Computed values

Compound, Space group, Method, Absorption of a small sphere in water (400 to 700 nm) [μm²/μm³], Absorption of a small sphere in water (700 to 1350 nm) [μm²/μm³]
CuVGe2, P4/nmm, DFT (r2SCAN), 9.6, 2.5
Sc5RuIn2, Pbam, DFT (r2SCAN), 16, 5.2
Ti6SnSb, Pm-3, DFT (r2SCAN), 16, 4.6
Co2ScSiB, I4mm, DFT (r2SCAN), 18, 5.5
YCaB12, Fm-3m, DFT (r2SCAN), 4.5, 22
AlGaZr4C2, P-6m2, DFT (r2SCAN), 15, 6.0
PtPd2Mg3Y3, P-62m, DFT (r2SCAN), 27, 5.8
La3Mg4Al2, C2/m, DFT (r2SCAN), 20, 5.4
Y4Rh7Si6, Im-3m, DFT (r2SCAN), 13, 4.9
Ga2In3Mg, C2/m, DFT (r2SCAN), 5.2, 1.5
CaNi2Al, P63/mmc, DFT (r2SCAN), 24, 6.8
Ag2CuSbTe4, I-42m, r2SCAN+rVV10, 14, 7.7
Ir2HfMg, P4/mmm, DFT (r2SCAN), 15, 4.1
InAu2Er2, P4/mbm, DFT (r2SCAN), 21, 4.2
Au4Sn2GeBi, I4/mmm, DFT (r2SCAN), 6.6, 1.7
Mn2Nb, Fd-3m, DFT (r2SCAN), 11, 3.5
SnPd7As2Te2, I4/mmm, DFT (r2SCAN), 18, 3.3
PtOsLa4Br2, P2/m, r2SCAN+rVV10, 13, 9.6
Zn3RbF9, P6/mmm, DFT (r2SCAN), 16, 48
Ni3CuO6, Cmmm, r2SCAN+U, 17, 7.4
GaAgCu2Sc4, R-3m, DFT (r2SCAN), 20, 11
AlAg6, C2/m, DFT (r2SCAN), 32, 0.95
SnIn5Sr6, Cmmm, DFT (r2SCAN), 28, 6.2
AlZnCu2Sr, Imm2, DFT (r2SCAN), 25, 3.7